First-principles data

r2SCAN+rVV10 predicts that AgAlTeS (No. 9) has a ΔHf of -0.62 eV atom⁻¹. r2SCAN predicts that LaIr2Zn2B (P4/mmm) has a ΔHf of -0.63 eV atom⁻¹. RPA@r2SCAN predicts that RuPt2 (No. 139) has a ΔHf of 0.10 eV atom⁻¹. r2SCAN+rVV10 predicts that LiCd3InS5 (No. 6) has a ΔHf of -0.84 eV atom⁻¹.